{"compound": "Cd₄HgS₄Se₂Zn", "space_group": "Cm", "method": "Stillinger-Weber (force field)", "unit cell volume [Å³]": 599.0, "number of atoms in the cell": 24, "volume per atom [Å³]": 24.96}
{"compound": "AgAlO₂", "space_group": "P4/mmm", "method": "vdW-DF-cx", "unit cell volume (Z = 1) [Å³]": 48.67}
{"compound": "AlB2-type B₂Nb", "space_group": "P6/mmm", "method": "vdW-DF3-opt2", "unit cell volume (3 atoms) [Å³]": 27.63}
{"compound": "Cr3PtN", "space_group": "Pm-3m", "method": "r2SCAN", "remark": "not the ground state; doubtful", "unit cell volume (5 atoms) [Å³]": 55.19}
{"compound": "BaMnS₅Sc₂", "space_group": "Amm2", "method": "r2SCAN", "unit cell volume [Å³]": 3257, "number of formula units Z": 16, "volume per atom [Å³]": 22.62}
{"compound": "AuNi₃Sn₄", "space_group": "C2/m", "method": "PBEsol", "unit cell volume [Å³]": 291.1, "number of atoms in the cell": 16, "volume per atom [Å³]": 18.19}
{"compound": "NbOScSe₃", "space_group": "P1̄", "method": "r2SCAN+rVV10", "unit cell volume [Å³]": 1383, "number of atoms in the cell": 72}
{"compound": "SrZn₅", "space_group": "P6/mmm", "method": "r2SCAN", "unit cell volume [Å³]": 109.1, "number of atoms in the cell": 6}
{"compound": "Ag₃O₄P", "space_group": "P4̄3n", "method": "revTPSS", "unit cell volume [Å³]": 217.3, "number of formula units Z": 2}
{"compound": "FeMgO₈V₂", "space_group": "P1̄", "method": "r2SCAN+U", "unit cell volume (12 atoms) [Å³]": 142.2}
{"compound": "CsNO₃-II", "method": "LDA", "unit cell volume (Z = 9) [Å³]": 702.4}
{"compound": "O₁₂ScSr₄V₃", "space_group": "Im3̄m", "method": "r2SCAN", "unit cell volume [Å³]": 471.6, "number of atoms in the cell": 40}
{"compound": "Sn3Nb4O16", "space_group": "C2", "method": "HSE06", "unit cell volume [Å³]": 559.8, "number of atoms in the cell": 46}
{"compound": "Cd13Sb10", "space_group": "P1", "method": "r2SCAN+rVV10", "unit cell volume (23 atoms) [Å³]": 648.8}
{"compound": "KPtSn₃", "space_group": "I4mm", "method": "r2SCAN", "unit cell volume (Z = 2) [Å³]": 268.9, "volume per atom [Å³]": 26.89}
{"compound": "O₅Ta₂", "space_group": "Pbam", "method": "PBEsol", "unit cell volume (14 atoms) [Å³]": 243.6, "volume per atom [Å³]": 17.40}
{"compound": "GePbTe₄", "space_group": "I422", "method": "HSE06", "unit cell volume [Å³]": 369.1, "number of formula units Z": 2}
{"compound": "Ta3W6NbMo2", "space_group": "Immm", "method": "PBEsol", "unit cell volume (24 atoms) [Å³]": 387.2}
{"compound": "LaNbO₄", "space_group": "P4̄m2", "method": "PBE", "unit cell volume [Å³]": 77.28, "number of formula units Z": 1}
{"compound": "AgCuN₂O₂Sn₂", "space_group": "Pm", "method": "r2SCAN", "unit cell volume [Å³]": 135.9, "number of atoms in the cell": 8}
{"compound": "C₂GeSn", "space_group": "Cm", "method": "PET-OMAD-S+D3(BJ) (machine-learned potential)", "unit cell volume [Å³]": 324.8, "number of atoms in the cell": 24, "volume per atom [Å³]": 13.53}
{"compound": "Mo₄NbRu₂Ti", "space_group": "R3̄m", "method": "r2SCAN", "unit cell volume (hexagonal axes, Z = 3) [Å³]": 368.2, "volume per atom [Å³]": 15.34}
{"compound": "Rb2CrF6", "space_group": "I4/mmm", "method": "r2SCAN", "unit cell volume [Å³]": 306.0, "number of formula units Z": 2}
{"compound": "Li₂MnOSe", "space_group": "P4/mbm", "method": "r2SCAN", "unit cell volume [Å³]": 129.4, "number of formula units Z": 2}